Computed values

When Ag2MgSnTe4 (I-4) is calculated with HSE06 with spin–orbit coupling, the undoped conductivity σ along lattice vector a divided by scattering time τ at 600 K is 0.00052 ×10¹⁸ per Ω m s, the undoped conductivity σ along lattice vector a divided by scattering time τ at 900 K is 0.020 ×10¹⁸ per Ω m s, the σcc/τ at zero doping and T = 600 K is 0.00047 ×10¹⁸ per Ω m s and the σcc/τ at zero doping and T = 900 K is 0.017 ×10¹⁸ per Ω m s.

When the Ba5Sb4(100) [Cmce]/PbS(100) [Fm-3m] interface is calculated with r2SCAN+rVV10, the work of separation is 0.69 J m⁻², the minimum distance across the interface d_min is 2.93 Å and the potential step due to the interface dipole is 0.25 eV.

When Mn(PF6)2 (P-1) is calculated with r2SCAN+U+rVV10, the E above hull is 0.0 meV atom⁻¹ and the density is 3.35 g/cm³.

We ran r2SCAN+rVV10 on the Rb2PtCl6(111) [Fm-3m]/MnPS3(001) [C2/m] interface and found that its work of separation is 0.25 J m⁻², its minimum distance across the interface d_min is 3.67 Å and its potential step due to the interface dipole is -0.04 eV.

When BaAg2TiO4 (I222) is calculated with DFT-r2SCAN, the highest phonon frequency ω_max is 723 cm^-1, the highest Γ-point LO phonon wavenumber is 723 cm^-1, the DOS-weighted average phonon frequency ωav is 259 cm^-1, the TD derived from the average phonon frequency is 498 K, the max. phononic bandgap width is 157 cm^-1 and the zero-point energy is 48.2 meV atom⁻¹.

We ran TM on C6H18B3Cl6N3Si3 (R3c) (remark: doubtful: it includes the strain energy of another functional's geometry) and found that its E_f is -0.59 eV atom⁻¹.

When double-layer LuHCl is calculated with r2SCAN+rVV10 (remark: this method failed a lab check: normal stiffness), the normal interface stiffness (Knn) is 47.5 GPa/nm.

We ran GFN1-xTB (tight binding) on Pb5CdSeTe5 (P3m1) ((0001)-plane biaxial strain: -0.8%) and found that its mean atomic volume is 29.2 Å³/atom.